* Ti<sub>2</sub>GeN (space group R-3m): DFT-LDA (remark: without LO-TO splitting) maximum zone-center phonon frequency (no LO-TO splitting) 635 cm-1
* GaCuC<sub>4</sub>N<sub>4</sub> (space group P-43m), +1.5% strain applied along the [111] axis: DFT (PBEsol) (remark: without LO-TO splitting) maximum zone-center phonon frequency (no LO-TO splitting) 2236 cm-1
* K<sub>2</sub>Co(CO<sub>3</sub>)<sub>2</sub>·4H<sub>2</sub>O (space group P2<sub>1</sub>/c): r2SCAN+U+rVV10 (remark: without LO-TO splitting) maximum zone-center phonon frequency (no LO-TO splitting) 3384 cm-1
* LaZnSi (space group P-6m2), +3% biaxial strain in the (0001) plane: r2SCAN meta-GGA (remark: without LO-TO splitting) maximum zone-center phonon frequency (no LO-TO splitting) 278 cm-1
* Mg<sub>5</sub>La (space group F-43m): HSE06 hybrid DFT (remark: without LO-TO splitting) maximum zone-center phonon frequency (no LO-TO splitting) 322 cm-1
* MgCd2Se3 (space group Imm2): r2SCAN+rVV10 (remark: without LO-TO splitting) maximum zone-center phonon frequency (no LO-TO splitting) 285 cm-1
* BiCuOTe (space group P4/nmm), under uniaxial strain of +1.5% in the [100] direction, other dimensions fixed: r2SCAN meta-GGA (remark: without LO-TO splitting) maximum zone-center phonon frequency (no LO-TO splitting) 366 cm-1
* Al<sub>3</sub>NiPt<sub>2</sub> (space group R3m), (11-20) in-plane biaxial strain of -0.5%: DFT (PBEsol) (remark: without LO-TO splitting) maximum zone-center phonon frequency (no LO-TO splitting) 327 cm-1